1. Cl₄MnZn (P2₁/c): r²SCAN+U+rVV10 computed smallest direct band-gap energy E_g,dir 4.37 eV
2. Ca₂Ge₃Ir₄Ni (P-4m2): r²SCAN 11 component of the elastic stiffness tensor in Voigt notation 217 GPa, 12 component of the elastic stiffness tensor in Voigt notation 103 GPa, 13 component of the elastic stiffness tensor in Voigt notation 135 GPa, 33 component of the elastic stiffness tensor in Voigt notation 226 GPa, 44 component of the elastic stiffness tensor in Voigt notation 50.6 GPa, 66 component of the elastic stiffness tensor in Voigt notation 67.8 GPa